Calculated properties

formula & space group & functional & result \\
\hline
Pd$_2$CuAu$_4$ & C2/m & DFT (r2SCAN) & ε″ (interband, 3 eV) 10; ε″ (interband, 5 eV) 5.0 \\
Y$_3$RhIr$_2$Al$_2$Sn & Amm2 & DFT (r2SCAN) & ε″ (interband, 0.5 eV) 72; ε″ (interband, 0.75 eV) 57; ε″ (interband, 1 eV) 35; ε″ (interband, 1.25 eV) 25; ε″ (interband, 1.5 eV) 23; ε″ (interband, 2 eV) 13 \\
Y$_3$Cu$_4$Si$_4$ & Immm & DFT (r2SCAN) & ε″ (interband, 0.5 eV) 35; ε″ (interband, 0.75 eV) 18; ε″ (interband, 1 eV) 15; ε″ (interband, 1.25 eV) 15; ε″ (interband, 1.5 eV) 18; ε″ (interband, 2 eV) 18 \\
Ti$_2$CTe & R3m & DFT (r2SCAN) & ε″ (interband, 3 eV) 12; ε″ (interband, 5 eV) 13 \\
Nb$_3$AuC$_2$ & P6$_3$/mmc & DFT (r2SCAN) & ε″ (interband, 3 eV) 14; ε″ (interband, 5 eV) 11 \\
YAuAl$_3$ & Pnma & DFT (r2SCAN) & ε″ (interband, 3 eV) 21; ε″ (interband, 5 eV) 6.6 \\
CeY$_2$N$_3$ & P-3m1 & DFT (r2SCAN) & ε″ (interband, 0.5 eV) 18; ε″ (interband, 0.75 eV) 8.7; ε″ (interband, 1 eV) 3.6; ε″ (interband, 1.25 eV) 3.5; ε″ (interband, 1.5 eV) 2.2; ε″ (interband, 2 eV) 3.6 \\
LaMg$_{11}$ & I4$_1$/amd & DFT (r2SCAN) & ε″ (interband, 0.5 eV) 100; ε″ (interband, 0.75 eV) 80; ε″ (interband, 1 eV) 85; ε″ (interband, 1.25 eV) 63; ε″ (interband, 1.5 eV) 37; ε″ (interband, 2 eV) 18 \\